DFT results

Task: estimate the r2SCAN result for Mg7 Sr3 Zn4 (C2/m).
Answer: bare Drude plasma energy 3.82 eV, lowest bare plasma energy over all polarisations 3.19 eV, lowest plasmon energy 10.66 eV, −Re(ε)/Im(ε) at a wavelength of 633 nm 1.3, absorptance averaged over the solar spectrum in the opaque limit 25 % and daylight transmittance of a 10 nm film 35 %

Q: What does PBEsol+DMFT give for C substituting for N (next to 6 Nb) in Ta3Nb2N5 (P-6m2) (20% C)?
A: The maximum PM-phase persistent d-shell moment is 0.045 μB and the max. instantaneous d moment is 1.624 μB.

Q: What does r2SCAN give for the Ta2Si/Si(001) contact, with N segregation?
A: The interfacial energy per unit area (γ_int) is 1.14 J/m².

Task: estimate the r2SCAN result for Cu1 Ga4 Rh1 Sc2(1 0 0) (Amm2) (half a layer of ScCu termination above Ga).
Answer: isotropic part of the surface stress tensor (positive for tension) 1.2 N/m